## triclinic Li2FeW2O8 (P-1)
r2SCAN+U results
magnetic moment: 0.00 μB/formula unit

## orthorhombic CeCo5P3 (Cmcm)
r²SCAN results
magnetic moment: 0.82 μB/formula unit

## monoclinic InMoO4(O2) (C2/c)
r2SCAN+rVV10 results
remark: the magnetic order is undecided
magnetic moment: 0.00 μB/formula unit

## C15 LaPt2 (Fd-3m)
optB86b-vdW results
magnetic moment: 0.00 μB/formula unit